Calculated properties

With PET-OMat-S (machine-learned potential), we obtain for Si at the Ga position in AgCd2GaSe4 (space group #6) (1/4 substitution) a ΔE_sub of 1.21 eV.

Calculations on Ir at the Rh position (next to 1 P) in Rh2Ni2AsP (space group #99) (1/8 substitution) with HSE yield a ΔE_sub of 0.94 eV.

Calculations on Rh substituting for Ru in Mg2RuH4 (space group Cmcm) (1 in 8) with SCAN+rVV10 (remark: doubtful: it includes the strain energy of another functional's geometry) yield a ΔE_sub of 0.49 eV.

Calculations on Ag at the Cu position (next to 4 Cu, 4 Mg and 4 Pd) in Mg2Pd3Cu3 (space group #47) (1/12 substitution) with HSE (remark: doubtful: it includes the strain energy of another functional's geometry) yield a ΔE_sub of -0.06 eV.

With HSE, we obtain for As substituting for Te in Cd3HgSe2Te2 (space group Cmm2) (1 in 8) (remark: doubtful) a ΔE_sub of 1.82 eV.

Calculations on Si at the Ga position in Na3GaI4 (space group #139) (1/4 substitution) with HSE (remark: doubtful) yield a ΔE_sub of 3.17 eV.

With HSE, we obtain for vanadium at the Nb position in LiNbO2 (space group #194) (1/8 substitution) (remark: doubtful: it includes the strain energy of another functional's geometry) a ΔE_sub of 0.29 eV.

Calculations on N at the As position in B1 InAs (1/16 substitution) with PET-OMat-S (machine-learned potential) yield a ΔE_sub of 1.35 eV.